DFT-r2SCAN run on In2TeSe (P3m1), sheet, 3 layers (remark: doubtful) finished: valence band maximum below the vacuum level = 5.55 eV